{"compound": "CsCl-type HoCd", "method": "DFT (r2SCAN)", "unit cell volume (Z = 1) [Å³]": 50.82}
{"compound": "lanthanum rhodium telluride (La₄RhTe₃)", "space_group": "P2/c", "method": "r2SCAN+rVV10", "cell volume V [Å³]": 522.6, "number of atoms in the cell": 16}
{"compound": "CsKZnSn", "space_group": "Ama2", "method": "PET-OMAD-S (machine-learned potential)", "unit cell volume [Å³]": 613.4, "number of atoms in the cell": 16}
{"compound": "defect chalcopyrite Hg2GeSe4", "space_group": "I-4", "method": "hybrid DFT (HSE06)", "cell volume [Å³]": 383.6, "number of atoms in the cell": 14}
{"compound": "strontium aluminum oxide (Sr₃AlO)", "space_group": "Pm3̄m", "method": "DFT (r2SCAN)", "unit cell volume (5 atoms) [Å³]": 138.5, "volume per atom [Å³]": 27.70}
{"compound": "lanthanum tantalum oxynitride perovskite", "space_group": "Imma", "method": "hybrid DFT (HSE06)", "conventional cell volume (Z = 4) [Å³]": 261.4, "volume per atom [Å³]": 13.07}
{"compound": "yttrium cobalt gallium germanide (Y₂Co₄GaGe₃)", "space_group": "P4̄m2", "method": "DFT (r2SCAN)", "cell volume (10 atoms) [Å³]": 158.1}
{"compound": "Cu3 F1 S1", "space_group": "P31c", "method": "r2SCAN+rVV10", "volume of the unit cell (10 atoms) [Å³]": 139.0}
{"compound": "lanthanum scandate", "space_group": "P6̄m2", "method": "DFT (PBEsol)", "unit cell volume [Å³]": 91.32, "number of formula units Z": 1}
{"compound": "sodium lithium chloride (NaLiCl₂)", "space_group": "P4/mmm", "method": "DFT (r2SCAN)", "unit cell volume [Å³]": 78.08, "number of formula units Z": 1}
{"compound": "C", "space_group": "R-3m", "method": "rev-vdW-DF2", "unit cell volume (hexagonal axes) [Å³]": 107.5, "number of atoms in the cell": 12}
{"compound": "SrMg2Zn2", "space_group": "C2/m", "method": "MACE-MPA-0 (machine-learned potential)", "unit cell volume (Z = 2) [Å³]": 254.1}
{"compound": "MoN", "space_group": "F-43m", "method": "DFT (PBEsol)", "unit-cell volume (Z = 4) [Å³]": 97.51}
{"compound": "TiRu₃ intermetallic", "space_group": "Pm3̄m", "method": "DFT (r2SCAN)", "conventional cell volume (Z = 1) [Å³]": 55.96, "volume per atom [Å³]": 13.99}
{"compound": "aluminum tin fluoride (Al₂SnF₈)", "space_group": "P2/c", "method": "DFT (r2SCAN)", "unit-cell volume [Å³]": 290.0, "number of formula units Z": 2}
{"compound": "chromium molybdenum oxide (CrMoO₆)", "space_group": "P1̄", "method": "r2SCAN+rVV10", "unit-cell volume (Z = 2) [Å³]": 189.8}
{"compound": "Sr16Cu8O23", "space_group": "P-1", "method": "r2SCAN+U", "volume of the unit cell [Å³]": 696.5, "number of formula units Z": 1}
{"compound": "Cr3 Ge2 Te4", "space_group": "Cm", "method": "DFT (r2SCAN)", "unit cell volume [Å³]": 475.6, "number of formula units Z": 2}
{"compound": "lithium strontium tantalum oxide (LiSr₄Ta₃O₁₂)", "space_group": "Im3̄m", "method": "DFT (r2SCAN)", "unit cell volume [Å³]": 522.0, "number of formula units Z": 2}
{"compound": "barium rhenium hydride (Ba₂ReH₇)", "space_group": "Cm", "method": "DFT (r2SCAN)", "unit cell volume [Å³]": 288.7, "number of atoms in the cell": 20, "volume per atom [Å³]": 14.44}
{"compound": "Sr2AgAuBi2", "space_group": "P-4m2", "method": "DFT (r2SCAN)", "volume of the conventional unit cell [Å³]": 182.7, "number of atoms in the cell": 6, "volume per atom [Å³]": 30.45}
{"compound": "cesium bismuth uranium telluride (Cs₃Bi₂UTe₆)", "space_group": "C2/m", "method": "r2SCAN+rVV10", "cell volume [Å³]": 981.1, "number of atoms in the cell": 24}
{"compound": "Ta₃Nb₅Pt₂ intermetallic", "space_group": "Amm2", "method": "r2SCAN+D3(BJ)", "volume of the unit cell [Å³]": 342.8, "number of formula units Z": 2}
{"compound": "YNiC2", "space_group": "Amm2", "method": "B3LYP", "unit cell volume [Å³]": 99.60, "number of atoms in the cell": 8}
{"compound": "VCu₈ intermetallic", "space_group": "I4/mmm", "method": "PET-OMat-S (machine-learned potential)", "remark": "not the ground state", "cell volume V [Å³]": 218.9, "number of atoms in the cell": 18, "volume per atom [Å³]": 12.16}
{"compound": "ordered LaSe₀.₇₅S₀.₂₅", "space_group": "Pm3̄m", "method": "r2SCAN-L", "cell volume [Å³]": 220.4, "number of atoms in the cell": 8}
{"compound": "Al1 Na1 S1 Se3 Zn2", "space_group": "Cm", "method": "DFT (r2SCAN)", "volume of the unit cell [Å³]": 377.1, "number of atoms in the cell": 16}
{"compound": "chromium ruthenium oxide (Cr₂RuO₆)", "space_group": "Cmmm", "method": "DFT (PBE)", "unit cell volume (36 atoms) [Å³]": 359.6}
{"compound": "ordered CeCl₁.₅Br₁.₅", "space_group": "Pm", "method": "DFT (PBE)", "volume of the conventional unit cell [Å³]": 232.6, "number of atoms in the cell": 8}
{"compound": "RhAl₃ intermetallic", "space_group": "C2/c", "method": "PET-OMAD-S (machine-learned potential)", "unit cell volume [Å³]": 231.6, "number of atoms in the cell": 16}
{"compound": "barium hafnium oxide (BaHf₃O₆)", "space_group": "P4/mmm", "method": "DFT (PBEsol)", "cell volume V (10 atoms) [Å³]": 135.1, "volume per atom [Å³]": 13.51}
{"compound": "TiZnIn2", "space_group": "P4/mmm", "method": "DFT (r2SCAN)", "cell volume V [Å³]": 74.16, "number of atoms in the cell": 4, "volume per atom [Å³]": 18.54}